Computed values

NaIn in Fd-3m, no. 227 | r2SCAN + spin-orbit coupling (remark: The undoped crystal's own electrons and holes change the coefficient by 10 μV/K or more up to 10²¹ per cm³ at 300 K, up to 10²¹ at 600 K and up to 10²¹ at 900 K, and the second set's often at heavier doping and lower temperature too. Those values, of which some even have their sign reversed, hang on the overlap, and on giving electrons and holes the same relaxation time. r2SCAN can close a real gap. HSE06 gives these bands no gap) | σ/τ (undoped, 300 K): 160 ×10¹⁸ per Ω m s | σ/τ (undoped, 600 K): 160 ×10¹⁸ per Ω m s | σ/τ (undoped, 900 K): 170 ×10¹⁸ per Ω m s
6R-calcium digermanide in R-3m, no. 166 | HSE06 + spin-orbit coupling | intrinsic a-axis conductivity normalised by the relaxation time τ at 300 K: 52 ×10¹⁸ per Ω m s | intrinsic a-axis conductivity normalised by the relaxation time τ at 600 K: 54 ×10¹⁸ per Ω m s | intrinsic a-axis conductivity normalised by the relaxation time τ at 900 K: 57 ×10¹⁸ per Ω m s | intrinsic c-axis conductivity per unit relaxation time (σ<sub>c</sub>/τ) at T = 300 K: 45 ×10¹⁸ per Ω m s | intrinsic c-axis conductivity per unit relaxation time (σ<sub>c</sub>/τ) at T = 600 K: 45 ×10¹⁸ per Ω m s | intrinsic c-axis conductivity per unit relaxation time (σ<sub>c</sub>/τ) at T = 900 K: 48 ×10¹⁸ per Ω m s
ZnInGaTeSe<sub>3</sub> in P1, no. 1 | r2SCAN + spin-orbit coupling | σ/τ (undoped, 900 K): 0.00051 ×10¹⁸ per Ω m s
Ba<sub>2</sub>LaSnS<sub>5</sub> in Cmc2<sub>1</sub>, no. 36 | HSE06 + spin-orbit coupling | σ/τ (undoped, 300 K): 99 ×10¹⁸ per Ω m s | σ/τ (undoped, 600 K): 99 ×10¹⁸ per Ω m s | σ/τ (undoped, 900 K): 99 ×10¹⁸ per Ω m s
Ca<sub>3</sub>GaN<sub>3</sub> in P6<sub>3</sub>/m, no. 176 | r2SCAN + spin-orbit coupling (remark: The undoped crystal's own electrons and holes change the coefficient by 10 μV/K or more up to 10¹⁸ per cm³ at 900 K, and the second set's often at heavier doping and lower temperature too. Those values hang on the gap, and on giving electrons and holes the same relaxation time. r2SCAN usually makes a gap too narrow. HSE06 gives these bands a gap of 1.86 eV) | intrinsic a-axis conductivity normalised by the relaxation time τ at 900 K: 0.0044 ×10¹⁸ per Ω m s | intrinsic c-axis conductivity per unit relaxation time (σ<sub>c</sub>/τ) at T = 900 K: 0.0034 ×10¹⁸ per Ω m s
HfGeTe in P4/nmm, no. 129 | HSE06 + spin-orbit coupling | σ/τ (undoped, 300 K): 270 ×10¹⁸ per Ω m s | σ/τ (undoped, 600 K): 260 ×10¹⁸ per Ω m s | σ/τ (undoped, 900 K): 260 ×10¹⁸ per Ω m s
LaPS in Pnma, no. 62 | r2SCAN + spin-orbit coupling (remark: The undoped crystal's own electrons and holes change the coefficient by 10 μV/K or more up to 10¹⁹ per cm³ at 600 K and up to 10²⁰ at 900 K, and the second set's often at heavier doping and lower temperature too. Those values, of which some even have their sign reversed, hang on the gap, and on giving electrons and holes the same relaxation time. r2SCAN usually makes a gap too narrow. HSE06 gives these bands a gap of 0.73 eV) | σ/τ (undoped, 300 K): 0.00024 ×10¹⁸ per Ω m s | σ/τ (undoped, 600 K): 0.065 ×10¹⁸ per Ω m s | σ/τ (undoped, 900 K): 0.51 ×10¹⁸ per Ω m s
bismuth oxysulfide in P-3m1, no. 164 | HSE06 + spin-orbit coupling | intrinsic a-axis conductivity normalised by the relaxation time τ at 900 K: 0.00013 ×10¹⁸ per Ω m s | intrinsic c-axis conductivity per unit relaxation time (σ<sub>c</sub>/τ) at T = 900 K: 0.00012 ×10¹⁸ per Ω m s
Sc4SeS5 in C2/m | HSE06 + spin-orbit coupling | σ/τ (undoped, 600 K): 0.00073 ×10¹⁸ per Ω m s | σ/τ (undoped, 900 K): 0.029 ×10¹⁸ per Ω m s
CaPtSi in P2<sub>1</sub>3, no. 198 | r2SCAN + spin-orbit coupling (remark: The undoped crystal's own electrons and holes change the coefficient by 10 μV/K or more up to 10²¹ per cm³ at 300 K, up to 10²¹ at 600 K and up to 10²¹ at 900 K, and the second set's often at heavier doping and lower temperature too. Those values hang on the overlap, and on giving electrons and holes the same relaxation time. HSE06 gives these bands no gap) | σ/τ (undoped, 300 K): 150 ×10¹⁸ per Ω m s | σ/τ (undoped, 600 K): 150 ×10¹⁸ per Ω m s | σ/τ (undoped, 900 K): 150 ×10¹⁸ per Ω m s
Rb<sub>2</sub>Sn<sub>2</sub>O<sub>3</sub> in R-3m, no. 166 | r2SCAN + spin-orbit coupling | intrinsic a-axis conductivity normalised by the relaxation time τ at 600 K: 1.1e-05 ×10¹⁸ per Ω m s | intrinsic a-axis conductivity normalised by the relaxation time τ at 900 K: 0.0013 ×10¹⁸ per Ω m s | intrinsic c-axis conductivity per unit relaxation time (σ<sub>c</sub>/τ) at T = 600 K: 7.1e-06 ×10¹⁸ per Ω m s | intrinsic c-axis conductivity per unit relaxation time (σ<sub>c</sub>/τ) at T = 900 K: 0.00089 ×10¹⁸ per Ω m s
AgScCr<sub>2</sub>O<sub>8</sub> in I-4m2, no. 119 | r2SCAN + spin-orbit coupling (remark: The undoped crystal's own electrons and holes change the coefficient by 10 μV/K or more up to 10¹⁸ per cm³ at 600 K and up to 10¹⁹ at 900 K, and the second set's often at heavier doping and lower temperature too. Those values, of which some even have their sign reversed, hang on the gap, and on giving electrons and holes the same relaxation time. r2SCAN usually makes a gap too narrow. HSE06 gives these bands a gap of 1.73 eV) | intrinsic a-axis conductivity normalised by the relaxation time τ at 600 K: 0.0027 ×10¹⁸ per Ω m s | intrinsic a-axis conductivity normalised by the relaxation time τ at 900 K: 0.058 ×10¹⁸ per Ω m s | intrinsic c-axis conductivity per unit relaxation time (σ<sub>c</sub>/τ) at T = 600 K: 0.0026 ×10¹⁸ per Ω m s | intrinsic c-axis conductivity per unit relaxation time (σ<sub>c</sub>/τ) at T = 900 K: 0.056 ×10¹⁸ per Ω m s
ordered HgTe<sub>0.75</sub>Se<sub>0.25</sub> in Pmn2<sub>1</sub>, no. 31 | r2SCAN + spin-orbit coupling (remark: The undoped crystal's own electrons and holes change the coefficient by 10 μV/K or more up to 10¹⁹ per cm³ at 300 K, up to 10²⁰ at 600 K and up to 10²⁰ at 900 K, and the second set's often at heavier doping and lower temperature too. Those values, of which some even have their sign reversed, hang on the gap, and on giving electrons and holes the same relaxation time. r2SCAN usually makes a gap too narrow. HSE06 gives these bands no gap) | σ/τ (undoped, 300 K): 0.60 ×10¹⁸ per Ω m s | σ/τ (undoped, 600 K): 1.8 ×10¹⁸ per Ω m s | σ/τ (undoped, 900 K): 3.2 ×10¹⁸ per Ω m s
Bi<sub>2</sub>SeS<sub>2</sub> in R-3m, no. 166 | r2SCAN + spin-orbit coupling (remark: The undoped crystal's own electrons and holes change the coefficient by 10 μV/K or more up to 10¹⁹ per cm³ at 600 K and up to 10²⁰ at 900 K, and the second set's often at heavier doping and lower temperature too. Those values, of which some even have their sign reversed, hang on the gap, and on giving electrons and holes the same relaxation time. r2SCAN usually makes a gap too narrow. HSE06 gives these bands a gap of 0.62 eV) | σ/τ (undoped, 300 K): 0.00069 ×10¹⁸ per Ω m s | σ/τ (undoped, 600 K): 0.13 ×10¹⁸ per Ω m s | σ/τ (undoped, 900 K): 0.90 ×10¹⁸ per Ω m s
HoAuGe in P6<sub>3</sub>mc, no. 186 | r2SCAN + spin-orbit coupling (remark: The undoped crystal's own electrons and holes change the coefficient by 10 μV/K or more up to 10²⁰ per cm³ at 300 K, up to 10²⁰ at 600 K and up to 10²⁰ at 900 K, and the second set's often at heavier doping and lower temperature too. Those values, of which some even have their sign reversed, hang on the overlap, and on giving electrons and holes the same relaxation time. r2SCAN can close a real gap. In the DFT code and without spin-orbit coupling, HSE06 gives these bands no gap) | σ/τ (undoped, 300 K): 26 ×10¹⁸ per Ω m s | σ/τ (undoped, 600 K): 30 ×10¹⁸ per Ω m s | σ/τ (undoped, 900 K): 36 ×10¹⁸ per Ω m s
AgCd<sub>2</sub>InS<sub>4</sub> in I-42m, no. 121 | r2SCAN + spin-orbit coupling (remark: The undoped crystal's own electrons and holes change the coefficient by 10 μV/K or more up to 10¹⁸ per cm³ at 900 K, and the second set's often at heavier doping and lower temperature too. Those values hang on the gap, and on giving electrons and holes the same relaxation time. r2SCAN usually makes a gap too narrow. HSE06 gives these bands a gap of 1.77 eV) | σ/τ (undoped, 600 K): 8.1e-05 ×10¹⁸ per Ω m s | σ/τ (undoped, 900 K): 0.0065 ×10¹⁸ per Ω m s
Se<sub>2</sub>S in P1, no. 1 | r2SCAN + spin-orbit coupling (remark: The undoped crystal's own electrons and holes change the coefficient by 10 μV/K or more up to 10¹⁸ per cm³ at 900 K, and the second set's often at heavier doping and lower temperature too. Those values hang on the gap, and on giving electrons and holes the same relaxation time. r2SCAN usually makes a gap too narrow. HSE06 gives these bands a gap of 1.95 eV) | σ/τ (undoped, 900 K): 0.0033 ×10¹⁸ per Ω m s
Cu<sub>2</sub>MgTiSe<sub>4</sub> in I-42m, no. 121 | r2SCAN + spin-orbit coupling (remark: The undoped crystal's own electrons and holes change the coefficient by 10 μV/K or more up to 10¹⁸ per cm³ at 600 K and up to 10¹⁹ at 900 K, and the second set's often at heavier doping and lower temperature too. Those values hang on the gap, and on giving electrons and holes the same relaxation time. r2SCAN usually makes a gap too narrow. HSE06 gives these bands a gap of 1.71 eV) | intrinsic a-axis conductivity normalised by the relaxation time τ at 600 K: 0.0019 ×10¹⁸ per Ω m s | intrinsic a-axis conductivity normalised by the relaxation time τ at 900 K: 0.062 ×10¹⁸ per Ω m s | intrinsic c-axis conductivity per unit relaxation time (σ<sub>c</sub>/τ) at T = 600 K: 0.0025 ×10¹⁸ per Ω m s | intrinsic c-axis conductivity per unit relaxation time (σ<sub>c</sub>/τ) at T = 900 K: 0.067 ×10¹⁸ per Ω m s
ordered Mg<sub>0.4</sub>Cd<sub>0.6</sub>Se in I-4m2, no. 119 | r2SCAN + spin-orbit coupling | σ/τ (undoped, 900 K): 0.00011 ×10¹⁸ per Ω m s
maldonite (Au<sub>2</sub>Bi) | r2SCAN + spin-orbit coupling (remark: The undoped crystal's own electrons and holes change the coefficient by 10 μV/K or more up to 10²¹ per cm³ at 300 K, up to 10²¹ at 600 K and up to 10²¹ at 900 K, and the second set's often at heavier doping and lower temperature too. Those values, of which some even have their sign reversed, hang on the overlap, and on giving electrons and holes the same relaxation time. r2SCAN can close a real gap) | σ/τ (undoped, 300 K): 330 ×10¹⁸ per Ω m s | σ/τ (undoped, 600 K): 330 ×10¹⁸ per Ω m s | σ/τ (undoped, 900 K): 340 ×10¹⁸ per Ω m s
HgZn<sub>2</sub>S<sub>3</sub> in Fdd2, no. 43 | r2SCAN + spin-orbit coupling | σ/τ (undoped, 900 K): 0.00087 ×10¹⁸ per Ω m s
SrAg<sub>2</sub>S<sub>2</sub> in P-3m1, no. 164 | r2SCAN + spin-orbit coupling | σ/τ (undoped, 900 K): 0.0037 ×10¹⁸ per Ω m s
Ba2Bi2O2Se3 in C2/m | HSE06 + spin-orbit coupling | undoped electrical conductivity over relaxation time along the best-conducting direction at 900 K: 0.0037 ×10¹⁸ per Ω m s | σ/τ (no doping, second principal direction, T = 900 K): 0.0014 ×10¹⁸ per Ω m s | undoped σ/τ along the least conducting axis at 900 K: 0.00039 ×10¹⁸ per Ω m s
AgAl<sub>3</sub>As<sub>2</sub>Te<sub>2</sub> in P-4m2, no. 115 | r2SCAN + spin-orbit coupling (remark: The undoped crystal's own electrons and holes change the coefficient by 10 μV/K or more up to 10¹⁸ per cm³ at 900 K, and the second set's often at heavier doping and lower temperature too. Those values hang on the gap, and on giving electrons and holes the same relaxation time. r2SCAN usually makes a gap too narrow. HSE06 gives these bands a gap of 1.46 eV) | σ/τ (undoped, 600 K): 0.00019 ×10¹⁸ per Ω m s | σ/τ (undoped, 900 K): 0.013 ×10¹⁸ per Ω m s